An O monovacancy in triclinic Hf3 Lu4 O12 (P1̄) (site 2i at 0.17 0.43 0.57, in the growth that favours it most) was studied in r²SCAN with HSE06 band edges (remark: further charges may be stable), where its formation energy at the VBM for charge state +2 equals -6.90 eV, its formation energy at the VBM for charge state +1 equals -3.10 eV and its formation energy at the VBM for charge state 0 equals 1.04 eV.